Computed values

Sr3Ir4Sn4 (I-43m) | PBEsol with spin–orbit coupling | median phonon energy weighted by contribution to the resistivity at 77 K: 10 meV
Tm2NiSn6 (Cmmm, No. 65) | r2SCAN meta-GGA | median phonon energy weighted by contribution to the resistivity at 77 K: 11 meV
HfZr5 (P6/mmm) | PBEsol with spin–orbit coupling | median phonon energy weighted by contribution to the resistivity at 77 K: 13 meV
TiTa5Ir2 (P-4m2) | PBEsol with spin–orbit coupling | median phonon energy weighted by contribution to the resistivity at 77 K: 15 meV